First-principles data

chalcopyrite MgSnSb2 by DFT (r2SCAN) => average volume per atom 34.8 Å3/atom